First-principles data

Task: estimate the r2SCAN result for TaNbAs2P2 (space group Cm, no. 8).
Answer: volume of the unit cell (12 atoms) 204.7 Å³

Task: estimate the r2SCAN result for Hf4Co2In3Ga2 (space group P2/m, no. 10).
Answer: volume of the unit cell (Z = 1) 205.0 Å³

Task: estimate the r2SCAN result for alpha-GaPO4.
Answer: volume of the unit cell (18 atoms) 230.9 Å³

Q: What does r2SCAN+rVV10 give for Na2GeO3 (space group Cmc21, no. 36)?
A: The volume of the unit cell is 325.4 Å³, the number of atoms in the cell is 24 and the volume per atom is 13.56 Å³.